Calculated properties

compound, symmetry, functional, remark, result
Ag1 Bi1 Br1 Cs2 I5, "I4mm, No. 107", r2SCAN meta-GGA, -, unit-cell volume 867.2 Å³; number of atoms in the cell 20
Cu1 Fe1 Mn6, "Pm-3, No. 200", DFT (PBE), doubtful, unit-cell volume 86.56 Å³; number of atoms in the cell 8
SmCu3Fe4O12, Im-3, r2SCAN+U, -, unit-cell volume (Z = 2) 402.8 Å³
Cu1 Fe1 Mo2 O8, "C2/c, No. 15", HSE06 hybrid DFT, -, unit-cell volume (Z = 4) 689.3 Å³; volume per atom 14.36 Å³